When the point defect S$_\text{Al}$ in Al$_5$As$_3$S$_3$ (space group Pmm2) (1a site at (0, 0, 0)) is calculated with r2SCAN with HSE06 band edges, the transition level above valence band (+1/0) is 0.75 eV, the transition level below conduction band (+1/0) is 1.56 eV, the transition level above valence band (0/-1) is 1.21 eV, the transition level below conduction band (0/-1) is 1.10 eV, the transition level above valence band (-1/-3) is 2.00 eV and the transition level below conduction band (-1/-3) is 0.31 eV.
When AgAuAl (space group Cmcm) is calculated with r2SCAN, the mean Bader basin volume (Ag) is 17.4 Å³, the mean Bader basin volume (Au) is 25.4 Å³ and the mean Bader basin volume (Al) is 7.1 Å³.
When RaGdCuO$_2$(BO$_3$) (space group P4bm) is calculated with r2SCAN+U, the sizes of spin moments (with spin-orbit coupling, Gd) is 6.87 μB and the sizes of spin moments (with spin-orbit coupling, Cu) is 0.59 μB.
We ran r2SCAN on triclinic AgSiF6 (space group #2) (for T = 600 K) and found that its lattice thermal conductivity within one 100 nm grain (a) is 1.8 W/(m K), its lattice thermal conductivity within one 100 nm grain (b) is 1.3 W/(m K) and its lattice thermal conductivity within one 100 nm grain (c) is 2.0 W/(m K).
When Ag$_2$BO$_2$F (space group Cmcm) is calculated with r2SCAN + SOC, the undoped conductivity over relaxation time (a, 900 K) is 0.00088 ×10¹⁸ per Ω m s, the undoped conductivity over relaxation time (b, 900 K) is 0.00095 ×10¹⁸ per Ω m s and the undoped conductivity over relaxation time (c, 900 K) is 0.00050 ×10¹⁸ per Ω m s.
When V4CrMn5 (space group P4/mmm) is calculated with r2SCAN, the states at the Fermi level per eV per atom of its element (V 3d) is 0.65, the states at the Fermi level per eV per atom of its element (Cr 3d) is 0.37 and the states at the Fermi level per eV per atom of its element (Mn 3d) is 0.29.
We ran HSE06 on Ni$_2$AuAg (space group Fm-3m) (with the lattice vectors of Ni$_2$AuSn) and found that its calculated band gap is 0.0 eV.
We ran r2SCAN and HSE06 on Gd$_2$Mo$_3$O$_{12}$ (space group C2/c) and found that its electronic permittivity is 3.88, its ionic permittivity is 8.10, its refractive index is 1.97, its birefringence is 0.049, its reflectance below the gap is 0.107 and its electronic polarisability is 27.3 Å³ per formula unit. Measurements on Gd2Mo3O12 (phase not stated) find a refractive index of 1.848 (single crystal, at 633 nm, in the basal plane, mm2 phase).
When Mg3HfZr3 (space group P63/m) is calculated with r2SCAN, the bulk modulus is 73 GPa.
We ran r2SCAN on Ca$_2$Rh$_{12}$Si$_7$ (space group P-3) and found that its width of hyperbolic range is 0.00 eV and its mean interband ε2 from 800 to 2500 nm is 41.
We ran r2SCAN on Mg6GaSi2 (space group Immm) and found that its resistivity times mean free path along worst axis is 22.3 ×10⁻¹⁶ Ω m².
When MgBe$_2$As$_2$ (space group P-3m1) is calculated with r2SCAN, the static dielectric constant is 18.